Calculated properties

Q: What does r2SCAN give for SmCrS3 (Pnma)?
A: The bulk modulus B is 96 GPa.

Task: estimate the r2SCAN result for Aurivillius-phase SrBi2Ta2O9 (Cmc21).
Answer: frequency of the highest phonon mode 922 1/cm, average phonon frequency 312 1/cm, Debye temperature from the first moment of the phonon density of states 599 K, width of the widest forbidden frequency range between phonon bands 0 1/cm, energy of zero-point lattice vibrations 58.1 meV per atom and cV(298 K) 0.278 J/g·K

Q: What does r²SCAN+rVV10 give for BTe (R-3m)?
A: The square root of the c-axis mean-square displacement (MSD) of B at 298 K is 0.101 angstrom, the rms displacement of B perpendicular to c at 298 K is 0.081 angstrom, the square root of the c-axis mean-square displacement (MSD) of Te at 298 K is 0.096 angstrom and the rms displacement of Te perpendicular to c at 298 K is 0.072 angstrom.

Q: What does r2SCAN give for AgSn2Se3 (Immm) (-2% (001) biaxial strain)?
A: The average volume per atom is 24 A^3/atom.

Task: estimate the r²SCAN+rVV10 with HSE06 band edges result for LaPb3 (110) on GaP (110) (remark: this method failed a lab check: a barrier's change between two metals on one substrate).
Answer: Schottky barrier height for electrons 1.31 eV and Schottky barrier height for holes 0.90 eV

Q: What does r²SCAN0 give for Pb2Nb2O3(SeO3)4 (C2/c) (single point on the r2SCAN geometry)?
A: The theoretical E_gap is 4.8 eV.
Measurements on Pb2Nb2O3(SeO3)4 (monoclinic) find a band gap of 3.15 eV.

Task: estimate the r²SCAN+rVV10 result for K2Cu3S2Cl (R-3m).
Answer: heat of formation -1.0 eV/atom

Task: estimate the revPBE0 result for Sn3Pb2SeTe4 (C2/m).
Answer: average volume per atom 33 A^3/atom

Q: What does HSE06 give for a sulfur atom occupying an aluminum site in Al25Hf12.5O62.5 glass (site-to-site average) (remark: this method missed its lab check; a learned potential made the glass; only 2 of 6 sites gave a value)?
A: The ε_vert(+1→+2) − E_VBM is -0.10 eV and the vertical charge transition level below the CBM, charge +1 to +2 is 5.96 eV.

Q: What does r2SCAN give for the (100) surface of florenskyite (TiFeP) (terminated by Ti over Ti)?
A: The work function is 3.7 eV.

Q: What does mTASK give for ThOF2 (Pmmn)?
A: The directional harmonic mean hole mass ⟨1/mh*⟩⁻¹ is 1.013 m_e.

Task: estimate the r²SCAN+rVV10 with HSE06 band edges result for a vacancy on the antimony sublattice in Ca5Ga2Sb6 (Pbam) (lattice site 4h, frac. coords 0.02 0.4 0.5, in the growth limit where the defect forms most readily) (remark: further charges may be stable).
Answer: formation energy (charge +1, Fermi level at VBM) 0.78 eV, formation energy (charge 0, Fermi level at VBM) 0.88 eV and formation energy (charge -1, Fermi level at VBM) 0.96 eV

Q: What does r2SCAN give for Y2Nb3Si4 (P21/c)?
A: The Y 4d PDOS at EF (states/eV/Y atom) is 0.49, the Nb 4d PDOS at EF (states/eV/Nb atom) is 0.83 and the Si 3p PDOS at EF (states/eV/Si atom) is 0.12.

Task: estimate the r²SCAN+U result for Mg4V2O9 (P-3c1).
Answer: average volume per atom 10 A^3/atom

Q: What does r2SCAN give for Ca3AlGa2Si2NbO14 (C2)?
A: The static dielectric constant κ is 20.

Q: What does M06-SX give for CS2 (P42/mnm)?
A: The theoretical E_gap is 4.2 eV.

Q: What does N12 give for FePdPt2 (P4/mmm) (+1.5% uniaxial strain along [110])?
A: The net magnetic moment μ is 1.0 μB per atom.

Q: What does r²SCAN+rVV10 give for the GeBi2Te4/HfNI vdW heterojunction?
A: The interlayer binding energy is 14.7 meV/Å^2, the interface spacing is 3.78 angstrom and the dipole-induced potential step at the interface is 0.108 eV.

Task: estimate the r2SCAN result for Zr5Sn3B (P63/mcm).
Answer: bare Drude plasma energy 2.71 eV, unscreened plasma energy (minimum over polarisation directions) 1.90 eV, lowest volume plasmon energy Ep 17.04 eV, percentage of solar radiation absorbed by an opaque slab 49 %, luminous transmittance T_lum for a 10 nm thin film 21 % and width of the photon-energy range with hyperbolic dispersion 0.00 eV

Q: What does LDA give for ordered SnMoSe1.5Te2.5 (Cm) (pressure: 8 GPa)?
A: The mean density of states in a window of roughly ±0.4 eV centred on EF is 0.487 states/eV per atom.

Q: What does r²SCAN+U give for Sr3ScV2O9 (P-3m1)?
A: The intraband plasma frequency is 1.53 eV, the √⟨v_F²⟩ is 2.52 ×10⁵ m/s, the ρλ is 56.2 ×10⁻¹⁶ Ω m², the lowest Drude plasma frequency is 1.36 eV, the maximum plasma frequency is 1.61 eV and the ρ × λ (best axis) is 51.6 ×10⁻¹⁶ Ω m².

Q: What does r2SCAN give for Y2Ir5InB2 (P4/mbm)?
A: The Y 4d PDOS at EF (states/eV/Y atom) is 0.21, the Ir 5d PDOS at EF (states/eV/Ir atom) is 0.25, the In 5s PDOS at EF (states/eV/In atom) is 0.011, the In 5p PDOS at EF (states/eV/In atom) is 0.076 and the B 2p PDOS at EF (states/eV/B atom) is 0.081.

Task: estimate the r2SCAN result for CaLaNi4Sn2 (P-6m2).
Answer: absolute value of eQV_zz/h at the lanthanum nucleus 54.7 MHz, highest zero-field quadrupole resonance frequency of the La nuclei 11.7 MHz, Vzz(Sn) 17.7 ×10²¹ V/m² and η of the EFG at Sn 0.00

Q: What does HSEsol give for BaTm2ZnO5 (Pnma) (remark: of the electrons alone, at long wavelengths)?
A: The refractive index is 2.00 and the optical anisotropy Δn is 0.0125.

Task: estimate the r²SCAN+rVV10 result for ZrS2Br2 (P-1).
Answer: effective hole mass for density of states calculations 3.7 m_e, effective density of states in the valence band at 300 K 1.8e+20 cm⁻³ and ΔE(VB1–VB2) 0.46 eV

Task: estimate the vdW-DF3-opt1 result for ordered ScTa0.5Nb0.5O4 (P-1) (remark: doubtful: the cell and its end members may not have kept one structure).
Answer: mixing enthalpy with respect to P21/c ScTaO4 and P21/c ScNbO4 0.160 meV per atom

Task: estimate the r2SCAN result for Li5Si2As4 (C2/m).
Answer: Si 3p PDOS at EF (states/eV/Si atom) 0.006, As 4s PDOS at EF (states/eV/As atom) 0.004 and As 4p PDOS at EF (states/eV/As atom) 0.16

Task: estimate the r²SCAN+U result for Mn2O(PO4) (Pnma).
Answer: effective density of states in the valence band at 300 K 1.2e+20 cm⁻³, splitting between the top valence band and the next same-spin band 0.00 eV and E_VBM − E_VBM(opposite spin) 1.67 eV

Q: What does HSE06 + spin-orbit coupling give for electrons in Pb2As3O6Br (P21/m)?
A: The Seebeck coefficient (1e+18 cm⁻³ doping, 900 K) is -722 μV/K, the Seebeck coefficient (1e+19 cm⁻³ doping, 900 K) is -524 μV/K, the Seebeck coefficient (1e+20 cm⁻³ doping, 900 K) is -327 μV/K and the Seebeck coefficient (1e+21 cm⁻³ doping, 900 K) is -138 μV/K.

Task: estimate the r2SCAN result for NbFe4Sn (F-43m).
Answer: average Bader charge of Nb 0.91 e, average Bader charge of Fe -0.19 e and average Bader charge of Sn -0.13 e

Task: estimate the r²SCAN+U result for MgMnSiO4 (Pnma).
Answer: bulk modulus B 129 GPa

Task: estimate the PET-OMAD-S (machine-learned potential) result for Au2ZnGa3 (Pn-3m).
Answer: heat of formation -0.2 eV/atom